First-principles data

Zn3HgBeS3Te2 (Cm, No. 8) | r²SCANh | volume of the conventional unit cell (Z = 2): 455.6 Å³ | volume per atom: 22.78 Å³
AuAgV10 (C2/m, No. 12) | r2SCAN | volume of the conventional unit cell (Z = 2): 333.3 Å³
La2FeTiO6 (P4/mmm) | CHGNet 0.3.0 (machine-learned potential) | volume of the conventional unit cell (Z = 1): 124.1 Å³
Ti2MoCoIr2Si3 (Amm2) | PBEsol | volume of the conventional unit cell: 245.2 Å³ | number of atoms in the cell: 18
Mo2C (P-31m, No. 162) | r2SCAN | volume of the conventional unit cell (9 atoms): 112.0 Å³
RbGe4BSe10 (I-4, No. 82) | r²SCAN+rVV10 | volume of the conventional unit cell (32 atoms): 1094 Å³ | volume per atom: 34.20 Å³
ordered Sn0.5Si0.5ZrO4 (Cmm2, No. 35) | SevenNet-0+D3(BJ) (machine-learned potential) | volume of the conventional unit cell (24 atoms): 276.7 Å³
Pd5Al (P4/mmm) | PET-OMAD-S (machine-learned potential) | volume of the conventional unit cell (Z = 1): 86.01 Å³
RuKO3 (Pm-3m, No. 221) | r2SCAN | volume of the conventional unit cell: 58.45 Å³ | number of atoms in the cell: 5
In2CuAgTe4 (I-4, No. 82) | HSE06 | volume of the conventional unit cell (Z = 2): 517.5 Å³
rutile MnF2 (P42/mnm, No. 136) | revTPSS | volume of the conventional unit cell (Z = 2): 79.38 Å³
Sr4O3 (Pm-3m, No. 221) | r²SCAN+rVV10 | volume of the conventional unit cell: 141.7 Å³ | number of formula units Z: 1
Mo2PrCsO8 (Pccm, No. 49) | HSE06 | volume of the conventional unit cell: 421.7 Å³ | number of atoms in the cell: 24
Ir10ReMn (C2/m, No. 12) | MACE-MPA-0 (machine-learned potential) | volume of the conventional unit cell: 344.5 Å³ | number of atoms in the cell: 24
SrCaCd2 (Fm-3m) | MACE-MPA-0 (machine-learned potential) | volume of the conventional unit cell: 501.9 Å³ | number of atoms in the cell: 16
ordered AlAs0.5Sb0.5 (P4/nmm, No. 129) | r2SCAN | volume of the conventional unit cell: 171.6 Å³ | number of atoms in the cell: 8 | volume per atom: 21.45 Å³